Q: What does r²SCAN+U give for Ba2Fe(BO3)2 (P-1)?
A: The average Bader charge of Ba is 1.61 e, the average Bader charge of Fe is 1.51 e, the average Bader charge of B is 2.39 e and the average Bader charge of O is -1.58 e.

Q: What does DFT (r2SCAN) give for intermetallic YbAg2 (I4/mmm)?
A: The average Bader charge of Yb is 1.36 e and the average Bader charge of Ag is -0.68 e.

Q: What does DFT (r2SCAN) give for HfZr2Au (P4/mmm)?
A: The average Bader charge of Hf is 0.16 e, the average Bader charge of Zr is 0.63 e and the average Bader charge of Au is -1.42 e.

Q: What does r²SCAN+rVV10 give for BrCa8Sb5 (I-4)?
A: The average Bader charge of Ca is 1.40 e, the average Bader charge of Sb is -2.04 e and the average Bader charge of Br is -0.95 e.